Sn4As3 (R-3m, rhombohedral) | AM05 | unit-cell volume (hexagonal axes, 21 atoms): 517.4 Å³ | volume per atom: 24.64 Å³
Co2Al2Ge (P-3m1, trigonal) | r²SCAN-L | unit-cell volume (Z = 1): 66.50 Å³
CaCu5-type YCu5 (P6/mmm) | DFT (PBEsol) | unit-cell volume: 85.92 Å³ | number of atoms in the cell: 6
CeFeGa2 (Cmcm, orthorhombic) | MS0 (remark: doubtful: it relaxed to a cell whose proportions differ from the given one's by over 8%) | unit-cell volume (16 atoms): 281.1 Å³
ScHf4Ir2Cu3Sn2Ge3 (C2) | r2SCAN meta-GGA | unit-cell volume (Z = 2): 568.5 Å³
cubic PdSe2 | rev-vdW-DF2 | unit-cell volume (Z = 4): 241.4 Å³
HgPdF5 (C2/c) | r2SCAN meta-GGA | unit-cell volume: 408.0 Å³ | number of formula units Z: 4
NbWSi (Fmmm, orthorhombic) | r2SCAN meta-GGA | unit-cell volume (24 atoms): 366.3 Å³
Li2CaMo6Se8 (P1, triclinic) | r2SCAN meta-GGA | unit-cell volume: 352.4 Å³ | number of formula units Z: 1
Sn7S5SeTe (R3m, rhombohedral) | r2SCAN meta-GGA | unit-cell volume (hexagonal axes, 42 atoms): 1115 Å³
RbTe (Pbam, orthorhombic) | DFT-LDA | unit-cell volume (8 atoms): 287.3 Å³
Rb3AuO (Cmcm, orthorhombic) | r2SCAN meta-GGA | unit-cell volume (Z = 4): 644.0 Å³ | volume per atom: 32.20 Å³
KRhCl6 (R-3, rhombohedral) | DFT (PBEsol) | unit-cell volume (hexagonal axes): 550.5 Å³ | number of formula units Z: 3 | volume per atom: 22.94 Å³
Al3AsP2O12 (C2, monoclinic) | MACE-MPA-0+D3(BJ) (machine-learned potential) | unit-cell volume (36 atoms): 478.6 Å³
NiAuSn8 (C222) | r2SCAN meta-GGA | unit-cell volume (Z = 2): 481.7 Å³ | volume per atom: 24.08 Å³
CoNiGe2 (Pmn21, orthorhombic) | BLYP | unit-cell volume (Z = 2): 115.3 Å³
Mg3Cd2ZnS6 (P-4m2, tetragonal) | DFT-LDA | unit-cell volume (Z = 1): 267.9 Å³ | volume per atom: 22.33 Å³
rock-salt TaC (Fm-3m) | DFT (PBEsol) | unit-cell volume: 87.74 Å³ | number of atoms in the cell: 8
Zr2NbZn6 (P6/mmm, hexagonal) | r2SCAN meta-GGA | unit-cell volume (9 atoms): 147.4 Å³ | volume per atom: 16.38 Å³
orthorhombic GeS | r²SCAN+rVV10 | unit-cell volume: 169.5 Å³ | number of formula units Z: 4
SnPtS4 (Imma, orthorhombic) | PET-OMat-S (machine-learned potential) | unit-cell volume (24 atoms): 551.1 Å³
Ge5Si3 (P3m1, trigonal) | DFT (PBEsol) | unit-cell volume (8 atoms): 174.2 Å³
CoGa2Al6 (P-62m) | r2SCAN meta-GGA | unit-cell volume (9 atoms): 140.8 Å³
Ti5V3O16 (P1) | r2SCAN meta-GGA | unit-cell volume (24 atoms): 252.9 Å³ | volume per atom: 10.54 Å³
Ta6FeBi2 (P-62m, hexagonal) | r2SCAN meta-GGA | unit-cell volume: 168.3 Å³ | number of formula units Z: 1
SrCaSCl2 (P2/m, monoclinic) | r²SCAN+rVV10 | unit-cell volume (10 atoms): 274.9 Å³
C56H62Si2 (P-1, triclinic) | PET-OMat-S+D3(BJ) (machine-learned potential) (remark: doubtful: the cell isn't fully relaxed) | unit-cell volume (Z = 1): 1072 Å³ | volume per atom: 8.934 Å³
NaRhSe2 (R-3m, rhombohedral) | DFT (PBEsol) | unit-cell volume (hexagonal axes, Z = 3): 240.9 Å³ | volume per atom: 20.07 Å³
Ca10MgCd (I4/mmm, tetragonal) | PET-OMat-S (machine-learned potential) | unit-cell volume: 913.2 Å³ | number of atoms in the cell: 24
MgY2Ag (Fm-3m, cubic) | PET-OMat-S (machine-learned potential) | unit-cell volume (16 atoms): 410.6 Å³ | volume per atom: 25.67 Å³
LiSr2Pt (Fm-3m, cubic) | r2SCAN meta-GGA | unit-cell volume (Z = 4): 434.1 Å³
La3Si2N3O4 (I-4m2) | DFT (PBEsol) | unit-cell volume (Z = 2): 279.6 Å³ | volume per atom: 11.65 Å³